Calculated properties

- Bi$_{3}$B$_{6}$O$_{14}$ (P1, No. 1): r²SCAN valence band effective density of states N$_{v}$ at 300 K 1.8e+20 cm⁻³, ΔE to next VB (same spin) 0.23 eV, splitting between the highest spin-up and highest spin-down valence states 0.01 eV
- TlPuO$_{3}$ (Fd$\bar{3}$m, No. 227): r²SCAN valence band effective density of states N$_{v}$ at 300 K 3.8e+20 cm⁻³, ΔE to next VB (same spin) 0.00 eV, splitting between the highest spin-up and highest spin-down valence states 1.43 eV
- RbNiAsCl$_{6}$ (P312, No. 149): r2SCAN+U+rVV10 valence band effective density of states N$_{v}$ at 300 K 9.6e+20 cm⁻³, ΔE to next VB (same spin) 0.58 eV, splitting between the highest spin-up and highest spin-down valence states 0.07 eV
- Ca3V2Si3O12 (P-1): r2SCAN+U valence band effective density of states N$_{v}$ at 300 K 1.6e+20 cm⁻³, ΔE to next VB (same spin) 0.00 eV, splitting between the highest spin-up and highest spin-down valence states 2.19 eV
- YbRhF$_{6}$ (Fm$\bar{3}$m, No. 225): r²SCAN valence band effective density of states N$_{v}$ at 300 K 2.4e+21 cm⁻³, ΔE to next VB (same spin) 0.00 eV, splitting between the highest spin-up and highest spin-down valence states 0.04 eV
- RbCrMo$_{2}$O$_{8}$ (P$\bar{3}$, No. 147): r2SCAN+U valence band effective density of states N$_{v}$ at 300 K 4.7e+20 cm⁻³, ΔE to next VB (same spin) 0.04 eV, splitting between the highest spin-up and highest spin-down valence states 1.06 eV
- NaPa2WO8 (Cmmm): r²SCAN valence band effective density of states N$_{v}$ at 300 K 7.2e+20 cm⁻³, ΔE to next VB (same spin) 2.82 eV, splitting between the highest spin-up and highest spin-down valence states 2.91 eV
- Gd3OsO7 (Amm2): r²SCAN valence band effective density of states N$_{v}$ at 300 K 5.4e+20 cm⁻³, ΔE to next VB (same spin) 0.13 eV, splitting between the highest spin-up and highest spin-down valence states 0.03 eV
- Li3CrNp2Se6 (C2/m): r²SCAN valence band effective density of states N$_{v}$ at 300 K 2.7e+19 cm⁻³, ΔE to next VB (same spin) 0.27 eV, splitting between the highest spin-up and highest spin-down valence states 1.45 eV
- AgUBr$_{6}$ (P$\bar{3}$1m, No. 162): r2SCAN+rVV10 valence band effective density of states N$_{v}$ at 300 K 2.4e+20 cm⁻³, ΔE to next VB (same spin) 0.00 eV, splitting between the highest spin-up and highest spin-down valence states 0.03 eV
- TlGa$_{2}$PaCl$_{8}$ (P2/m, No. 10): r2SCAN+rVV10 valence band effective density of states N$_{v}$ at 300 K 6.1e+20 cm⁻³, splitting of the top two valence bands 0.31 eV
- pyroxmangite (MnSiO$_{3}$): r2SCAN+U valence band effective density of states N$_{v}$ at 300 K 3.1e+20 cm⁻³, ΔE to next VB (same spin) 0.04 eV, splitting between the highest spin-up and highest spin-down valence states 0.02 eV
- Pb4Cu(SO4)2(OH)6 (P-1): r²SCAN valence band effective density of states N$_{v}$ at 300 K 6.9e+20 cm⁻³, ΔE to next VB (same spin) 0.49 eV, splitting between the highest spin-up and highest spin-down valence states 0.15 eV
- RbAgAuBr$_{6}$ (P1, No. 1): r2SCAN+rVV10 valence band effective density of states N$_{v}$ at 300 K 2e+20 cm⁻³, ΔE to next VB (same spin) 0.42 eV, splitting between the highest spin-up and highest spin-down valence states 0.40 eV